Co<sub>2</sub>VSc<sub>2</sub> (C2/c, No. 15); r2SCAN + SOC; V orbital magnetic moment (spin quantization axis along b) -0.010 μ_B
titanite-type CaGe2O5 (C2/c), Ca on Ge's site, site 4a at 0 0 0, in the growth that favours it most; r2SCAN with HSE06 band edges; E<sub>f</sub>(q = -1, E<sub>F</sub> = E<sub>VBM</sub>) 6.13 eV; E<sub>f</sub>(q = -2, E<sub>F</sub> = E<sub>VBM</sub>) 8.13 eV
Au<sub>2</sub>Pd<sub>3</sub>Mn<sub>3</sub> (Pmmm, No. 47); DFT (r2SCAN); total magnetic moment per atom 0.62 μB/atom
Np<sub>2</sub>SrLiO<sub>8</sub> (C2/m, No. 12); DFT (r2SCAN); calculated band gap of the insulating spin channel 1.89 eV
Pt3ZnB (R-3m); DFT (r2SCAN); minimum platinum–boron bond distance d<sub>min</sub> 2.15 angstrom; minimum platinum–zinc bond distance d<sub>min</sub> 2.71 angstrom
Zn<sub>2</sub>Rb<sub>2</sub>O<sub>3</sub> (C2/m, No. 12); DFT (r2SCAN); energy spacing of the two uppermost valence bands 0.09 eV
Ga<sub>9</sub>MgLa<sub>10</sub>O<sub>30</sub> (P-1, No. 2); DFT (r2SCAN); Drude plasma energy ħΩ_p 0.90 eV; Fermi velocity v<sub>F</sub> (rms) 0.93 ×10⁵ m/s; ρλ 62.1 ×10⁻¹⁶ Ω m²; smallest principal plasma frequency 0.74 eV; max. plasma freq. 1.13 eV; ρ<sub>0λ</sub> along the best axis 41.4 ×10⁻¹⁶ Ω m²
PdSi<sub>64</sub> (P-43m, No. 215); Boltzmann equation in r2SCAN; κ<sub>L</sub> anisotropy (max/min) at 300 K from the r²SCAN phonon BTE 1.00; lowest principal lattice thermal conductivity at 300 K from the phonon Boltzmann equation with r2SCAN force constants 7.67 W/(m K); mean phonon Γ/ω at 300 K (r2SCAN BTE) 1.84 %; avg. lattice thermal conductivity (LTC) at 300 K with the r2SCAN meta-GGA 7.7 W/(m K)
film of trigonal AgScSe<sub>2</sub>(10-10) on tetragonal Bi<sub>2</sub>O<sub>2</sub>Te(101); r2SCAN+rVV10; work of separation (WoS) 0.76 J/m²; minimum distance across the interface d<sub>min</sub> 1.98 angstrom
LaCrAsO6 (Cc); r2SCAN+U; enthalpy of formation -2.42 eV per atom
LiNa<sub>3</sub>Sb<sub>2</sub>S<sub>6</sub> (C2/m, No. 12); DFT (r2SCAN); volume 20.9 Å³/atom
full-Heusler Fe2TaAl (Fm-3m); DFT (r2SCAN); shear modulus 162 GPa; Young's modulus (Y) 397 GPa; Poisson's ratio 0.22; crystallographic density D<sub>x</sub> 10.5 g/cm^3; bulk modulus under hydrostatic loading 239 GPa; universal anisotropy index A^U 0.00